Simulation summary

With PBEsol, we obtain for NdAuGa3 (No. 107) (wavelength: 300, thickness: 10) a b* color value (+ yellow, − blue) of 4, a CIE 1976 a,b chroma of 4, a solar absorptance αs (flat surface) of 37 %, a T_vis (daylight, 10 nm thick film) of 16 %, a hyperbolic bandwidth of 0.00 eV and a variation of reflectance R with polarisation at 300 nm of 4 points.
With r2SCAN, we obtain for Cr5Se6S2 (No. 12) (wavelength: 633, thickness: 10) a b* color value (+ yellow, − blue) of -3, a CIE 1976 a,b chroma of 4, a solar absorptance αs (flat surface) of 65 %, a T_vis (daylight, 10 nm thick film) of 43 %, a hyperbolic bandwidth of 0.00 eV and a variation of reflectance R with polarisation at 633 nm of 5 points.
Calculations on Ni2Rh2Ir (C2/m) (wavelength: 633, thickness: 10) with r2SCAN yield a b* color value (+ yellow, − blue) of 3, a CIE 1976 a,b chroma of 3, a solar absorptance αs (flat surface) of 21 %, a T_vis (daylight, 10 nm thick film) of 10 %, a hyperbolic bandwidth of 0.00 eV and a variation of reflectance R with polarisation at 633 nm of 1 points.
Calculations on Mn12Ge5 (I4/m) (wavelength: 633, thickness: 10) with r2SCAN yield a b* color value (+ yellow, − blue) of 6, a CIE 1976 a,b chroma of 6, a solar absorptance αs (flat surface) of 48 %, a T_vis (daylight, 10 nm thick film) of 27 %, a hyperbolic bandwidth of 0.00 eV and a variation of reflectance R with polarisation at 633 nm of 7 points.